First-principles data

r²SCAN+rVV10 with HSE06 band edges gives the MoO3(100)/InAs(110) heterointerface, coincidence cell 2 a hole barrier from MoO3 into InAs of -2.42 eV and an electron barrier from InAs into MoO3 of 0.494 eV.

r²SCAN+rVV10 with HSE06 band edges gives Cmce Bi2TeO6(010) on I4/mmm SrO2(001) a hole barrier from Bi2TeO6 into SrO2 of -0.144 eV and an electron barrier from SrO2 into Bi2TeO6 of -1.88 eV.